When SnSi2Ge3 [I-4m2, #119] is calculated with PET-OMat-S (machine-learned potential), the volume of the conventional unit cell is 292.6 Å³ and the number of atoms in the cell is 12.
When Ni2P [I4/mcm] is calculated with BEEF-vdW, the volume of the conventional unit cell (12 atoms) is 140.8 Å³.
We ran HSE06 on RuSn2 [I4/mcm, #140] and found that its volume of the conventional unit cell is 231.1 Å³, its number of atoms in the cell is 12 and its volume per atom is 19.26 Å³.
When RbNb3O2N4 [Cmcm, #63] is calculated with r²SCAN+rVV10, the volume of the conventional unit cell is 616.8 Å³, the number of formula units Z is 4 and the volume per atom is 15.42 Å³.
We ran r²SCAN+rVV10 on AgAlP2S6 [P-31c] and found that its volume of the conventional unit cell is 406.0 Å³ and its number of atoms in the cell is 20.
When Fe2MoO6 [Pbcn] is calculated with r²SCAN+U, the volume of the conventional unit cell (Z = 4) is 378.7 Å³.
We ran PBE on InGa2As3 [Imm2, #44] and found that its volume of the conventional unit cell is 306.8 Å³ and its number of atoms in the cell is 12.
We ran HSE06 on LaMn2Ge2N [Cmmm, #65] and found that its volume of the conventional unit cell is 203.5 Å³ and its number of atoms in the cell is 12.
We ran HSE06 on CsInSe2 [C2/c, #15] (remark: doubtful: it relaxed to a cell whose proportions differ from the given one's by over 8%) and found that its volume of the conventional unit cell is 641.9 Å³ and its number of atoms in the cell is 16.
We ran r²SCAN+U on NiFe2F6 [P42/mnm, #136] and found that its volume of the conventional unit cell is 213.7 Å³, its number of formula units Z is 2 and its volume per atom is 11.87 Å³.
We ran r2SCAN on CsKCdSiS4 [I-4, #82] and found that its volume of the conventional unit cell is 449.6 Å³ and its number of formula units Z is 2.
When Cu3NiV4O14 [P1] is calculated with HSEsol, the volume of the conventional unit cell is 286.1 Å³, the number of formula units Z is 1 and the volume per atom is 13.01 Å³.
When La2Pt4GeSi3 [P-4m2, #115] is calculated with r2SCAN, the volume of the conventional unit cell is 185.7 Å³ and the number of formula units Z is 1.
We ran SevenNet-0 (machine-learned potential) on HfGeSi2O8 [C2] and found that its volume of the conventional unit cell (Z = 2) is 461.8 Å³ and its volume per atom is 19.24 Å³.
We ran HSE06 on CsRb2InBrCl3 [Pm] and found that its volume of the conventional unit cell is 314.0 Å³ and its number of formula units Z is 1.
When Mg2LaRh [Cmcm, #63] is calculated with r2SCAN (remark: doubtful: it relaxed to a cell whose proportions differ from the given one's by over 8%), the volume of the conventional unit cell is 369.8 Å³, the number of atoms in the cell is 16 and the volume per atom is 23.11 Å³.
We ran r2SCAN on TiNiGeSi [Pmn21, #31] and found that its volume of the conventional unit cell (Z = 2) is 108.9 Å³.
We ran PBE on SnHfGe2 [R3m] and found that its volume of the conventional unit cell (hexagonal axes, 12 atoms) is 354.0 Å³.
We ran r²SCAN+U on infinite-layer SrFeO2 [P4/mmm, #123] and found that its volume of the conventional unit cell is 55.48 Å³ and its number of formula units Z is 1.
We ran PET-OMAD-S (machine-learned potential) on TiZr [I4/mmm, #139] and found that its volume of the conventional unit cell (16 atoms) is 307.6 Å³.
We ran r²SCAN+U on Ni2SnO4 [Fd-3m, #227] and found that its volume of the conventional unit cell is 625.0 Å³ and its number of formula units Z is 8.
We ran LDA on PbCdTe2 [R3m] and found that its volume of the conventional unit cell (hexagonal axes, 12 atoms) is 460.7 Å³.
When In2GaAlO6 [R3, #146] is calculated with PBE, the volume of the conventional unit cell (hexagonal axes, 30 atoms) is 331.2 Å³ and the volume per atom is 11.04 Å³.
We ran MACE-MPA-0 (machine-learned potential) on wurtzite AlSb [P63mc] and found that its volume of the conventional unit cell (4 atoms) is 119.8 Å³ and its volume per atom is 29.94 Å³.